Simulation summary

Calculations on the Pt-Cu compound Pt3Cu2 [R-3m, rhombohedral] with r2SCAN+SOC (remark: doubtful: it includes the strain energy of another functional's geometry) yield an energy of formation of -0.1 eV/atom.

With DFT-PBE, we obtain for sodium osmium oxide (NaOsO3) [Pnma, orthorhombic] an energy of formation of -1.3 eV/atom.